Computed values

Crystal	Space group	System	Functional	Remark	Result	experiment
low-temperature orthorhombic sodium cyanide	Pmmn, no. 59	-	HSE06+BSE	-	binding energy of the lowest direct exciton 2.911 eV; energy of the lowest bright exciton 4.143 eV; refractive index at 589 nm with excitons 1.647	NaCN (Fm-3m): refractive index 1.452 (at 589 nm, 298 K)
In9MgLa2	P4/mmm, no. 123	-	r2SCAN	-	mean Bader charge (La) 1.25 e; mean Bader charge (Mg) 1.49 e; mean Bader charge (In) -0.44 e	-
Sc4Ru7Si6	Im-3m	-	r2SCAN	-	states at the Fermi level 0.60 per eV per atom	-
Nb3SiTe6(010) slab	Pnma, no. 62	3 Te termination above Nb3Si	r2SCAN+rVV10	-	surface energy 0.19 J/m²	-
Pb3HgBr6	P21/m	-	r2SCAN+rVV10	-	computed band gap 2.55 eV	-
InNb2Ti3	P4/mmm, no. 123	-	r2SCAN	-	nearest neighbours (Ti–Nb) 2.80 Å; nearest neighbours (Ti–In) 2.97 Å	-
BiVNbTi	I4/mmm, no. 139	-	r2SCAN	-	lowest optical phonon at the zone centre (negative if imaginary) 74.15 cm⁻¹	-
LaAg4In3Se8O32(20-1) slab	C2/m, no. 12	-	r2SCAN	-	surface ionization energy 6.03 eV	-
Zn3TeS2	Cc, no. 9	calculated at 600 K	r2SCAN	-	lattice thermal conductivity 5.8 W/(m K); isotopically pure lattice thermal conductivity 5.9 W/(m K); lattice thermal conductivity in 100 nm grains 3.0 W/(m K); lattice thermal diffusivity 3.2 mm²/s; isochoric heat capacity 1.82 MJ/(m³ K); heat capacity weighted anharmonic linewidth percent of frequency 4.0	-
Pt3Y	P63/mmc, no. 194	-	r2SCAN	-	unscreened plasma energy of free electrons 4.11 eV; least unscreened plasma energy over polarisations 4.00 eV; lowest plasmon 12.98 eV; sunlight absorbed by an opaque piece 43 %; daylight through a 10 nm film 18 %; width of hyperbolic range 0.00 eV	-
Ga2ScZr6O3	C2/m, no. 12	-	MACE-MPA-0 (machine-learned potential)	-	volume 16.8 Å³ per atom	-
Sc2Co2Zn	Immm	(100) surface, 7.9 Å film	rev-vdW-DF2	-	work function 4.09 eV	-
W2CrSe4S2	Pc, no. 7	-	r2SCAN+rVV10	-	bulk modulus 50 GPa	-
Sc3Zr2In4	C2/m	-	r2SCAN	-	elastic constant (C44) 51.5 GPa; elastic constant (C55) 36.6 GPa; elastic constant (C66) 66.4 GPa; elastic constant (C15) 31.6 GPa; elastic constant (C25) -18.5 GPa; elastic constant (C35) -7.3 GPa	-
IrZrSc2	Cmcm, no. 63	-	r2SCAN	-	interband ε2 (0.5 eV) 66; interband ε2 (0.75 eV) 41; interband ε2 (1 eV) 36; interband ε2 (1.25 eV) 30; interband ε2 (1.5 eV) 25; interband ε2 (2 eV) 19	-
MnCo2Se4	C2/m, no. 12	calculated at 600 K	r2SCAN	-	median free path (heat carriers) 6.7 nm; median speed (heat carriers) 2.2 km/s; median lifetime (heat carriers) 3.0 ps	-
Ba2SrIr2O9	P63/mmc	-	a learned potential, harmonic, on a structure that the potential relaxed and DFT didn't	-	lowest optical phonon at Γ (negative if imaginary) by a learned potential 38 cm⁻¹; highest phonon at Γ without the LO shift by a learned potential 776 cm⁻¹; lowest phonon among the waves that double the cell (negative if imaginary) by a learned potential 20 cm⁻¹; most imaginary phonon (negative, or 0 if there is none) by a learned potential 0 cm⁻¹; top of the phonon spectrum by a learned potential 776 cm⁻¹; mean phonon frequency by a learned potential 314 cm⁻¹	-
NiFeTa3	Cmmm, no. 65	superlattice period 1 + 1	HSE06	-	computed band gap 0.00 eV	-
AlZnLa3S7	P63, no. 173	point defect In_Zn	r2SCAN with HSE06 band edges	further charges may be stable	zero phonon line (hole capture at charge 0) 2.23 eV; relaxation energy (hole capture at charge 0) 0.62 eV; mean phonon energy (hole capture at charge 0) 27 meV; lower bound on the Huang Rhys factor (hole capture at charge 0) 23.1; classical barrier to nonradiative capture (hole capture at charge 0) 1.03 eV; emission peak if radiative (hole capture at charge 0) 1.60 eV	-
V2MgO5	Cmcm, no. 63	+2.4% uniaxial strain parallel to [001]	HSE06	-	largest spin moment on one atom 1.030 μB	-
Hf2ZrSn	Cmcm	-	r2SCAN	-	interband ε2 (0.5 eV) 55; interband ε2 (0.75 eV) 45; interband ε2 (1 eV) 33; interband ε2 (1.25 eV) 26; interband ε2 (1.5 eV) 24; interband ε2 (2 eV) 20	-
wolframite-type magnesium tungstate	P2/c, no. 13	+1.6% (001) biaxial strain	PBEsol	-	energy relative to the unstrained cell 4.169 meV/atom; mean in-plane stress, positive in tension 3.691 GPa	-
ordered Mg0.5Zn0.5S0.5Se0.5	R3m, no. 160	-2.4% (10-10) biaxial strain	TASK	-	computed band gap 3.58 eV	-
TaLaBa2O6	R-3, no. 148	point defect Re_Ta, 1 in every 4 substituted	r2SCAN	doubtful	substitution energy 5.65 eV	-
YCa2Se3	P-3m1, no. 164	-	r2SCAN+rVV10	-	field gradient Vzz (Ca) -0.09 ×10²¹ V/m²; field gradient's asymmetry (Ca) 0.00; quadrupole coupling size (Ca) 0.092 MHz; highest NQR line (Ca) 0.020 MHz; field gradient Vzz (Y) -0.26 ×10²¹ V/m²; field gradient's asymmetry (Y) 0.00	-
sodium beryllate(010) slab	Ibam, no. 72	-	r2SCAN	-	surface ionization energy 3.23 eV	-
Hf2Sc2C3N	R-3m, no. 166	-	r2SCAN	-	bulk modulus 210 GPa	-
Sr3Hf2O7	Ccce	electrons	r2SCAN+SOC	-	highest power factor over relaxation time (300 K) 11 ×10¹⁰ W/(m K² s); highest power factor over relaxation time (600 K) 34 ×10¹⁰ W/(m K² s); highest power factor over relaxation time (900 K) 62 ×10¹⁰ W/(m K² s)	-
monoclinic wolframite-type CuWO4	P2/c	(001) surface, 5.0 Å film	HSE06	not the ground state	magnetic moment 0.17 μB per atom	-
MnBC5O5Cl2	Fdd2, no. 43	-	r2SCAN+U+rVV10	-	elastic constant (C44) 0.5 GPa; elastic constant (C55) 3.6 GPa; elastic constant (C66) 4.3 GPa	-
Heusler AlCo2Nb	-	point defect In_Nb, 1 in every 8 substituted	PBEsol	-	substitution energy 0.93 eV	-
Ca4Al6O13	I-43m	N on O's site, site 24g at 0.14 0.14 0.41, in the growth that favours it most	r2SCAN with HSE06 band edges	-	formation energy with Fermi level in mid gap 2.33 eV	-